DFT results

According to r2SCAN meta-GGA, CoEr2Si2 in C2/m has an avg. Bader charge (Er) of 1.46 e, an avg. Bader charge (Co) of -0.67 e and an avg. Bader charge (Si) of -1.13 e. According to r2SCAN meta-GGA, Rh2GdSi2 in I4/mmm has an avg. Bader charge (Gd) of 1.63 e, an avg. Bader charge (Rh) of -1.04 e and an avg. Bader charge (Si) of 0.22 e. At the r2SCAN meta-GGA level, Sn3AgCa in Cm shows an avg. Bader charge (Ca) of 1.43 e, an avg. Bader charge (Ag) of -0.56 e and an avg. Bader charge (Sn) of -0.29 e. At the r2SCAN meta-GGA level, Be2MgAs2 in P-3m1 shows an avg. Bader charge (Mg) of 1.67 e, an avg. Bader charge (Be) of 1.59 e and an avg. Bader charge (As) of -2.42 e. According to r2SCAN meta-GGA, TiCrRhGa in F-43m has an avg. Bader charge (Ti) of 1.29 e, an avg. Bader charge (Cr) of 0.34 e, an avg. Bader charge (Rh) of -1.44 e and an avg. Bader charge (Ga) of -0.19 e. At the r2SCAN meta-GGA level, RhFeSe4 in P21/c shows an avg. Bader charge (Fe) of 0.86 e, an avg. Bader charge (Rh) of 0.30 e and an avg. Bader charge (Se) of -0.29 e. According to r2SCAN meta-GGA, BiSnIn5 in P4/mmm has an avg. Bader charge (In) of 0.09 e, an avg. Bader charge (Sn) of -0.14 e and an avg. Bader charge (Bi) of -0.29 e. At the r2SCAN meta-GGA level, ZnLiFrS2 in I-4m2 shows an avg. Bader charge (Fr) of 0.82 e, an avg. Bader charge (Li) of 0.87 e, an avg. Bader charge (Zn) of 0.88 e and an avg. Bader charge (S) of -1.29 e. According to r2SCAN meta-GGA, HfCo6As4 in P-6m2 has an avg. Bader charge (Hf) of 1.78 e, an avg. Bader charge (Co) of 0.09 e and an avg. Bader charge (As) of -0.58 e. According to r2SCAN+U, Ag2FeTeO6 in P21/c has an avg. Bader charge (Ag) of 0.88 e, an avg. Bader charge (Fe) of 2.00 e, an avg. Bader charge (Te) of 3.43 e and an avg. Bader charge (O) of -1.20 e. According to r2SCAN+rVV10, Y4GeAsTe2 in P2/m has an avg. Bader charge (Y) of 1.74 e, an avg. Bader charge (Ge) of -2.15 e, an avg. Bader charge (As) of -1.95 e and an avg. Bader charge (Te) of -1.43 e. At the r2SCAN meta-GGA level, IrZr2Ge in P21/m shows an avg. Bader charge (Zr) of 1.65 e, an avg. Bader charge (Ir) of -2.15 e and an avg. Bader charge (Ge) of -1.14 e. According to r2SCAN meta-GGA, LaPd2F11 in I4/mcm has an avg. Bader charge (La) of 2.46 e, an avg. Bader charge (Pd) of 1.94 e and an avg. Bader charge (F) of -0.58 e. At the r2SCAN meta-GGA level, Zr2PdAs2 in P63/mmc shows an avg. Bader charge (Zr) of 1.64 e, an avg. Bader charge (Pd) of -0.79 e and an avg. Bader charge (As) of -1.25 e. At the r2SCAN+rVV10 level, Ga2HgTeS3 in P1 shows an avg. Bader charge (Hg) of 0.46 e, an avg. Bader charge (Ga) of 1.16 e, an avg. Bader charge (Te) of -0.28 e and an avg. Bader charge (S) of -0.83 e. According to r2SCAN+U, Co3TeO6 in R3 has an avg. Bader charge (Co) of 1.42 e, an avg. Bader charge (Te) of 3.37 e and an avg. Bader charge (O) of -1.27 e.